First-principles data

Sr2Bi2O7 (Imma), +0.5% isotropic strain within the (010) plane / HSE06 hybrid DFT / largest Sr–ligand distance in the first coordination shell: 2.940 Å / (010) out-of-plane strain: -0.431 %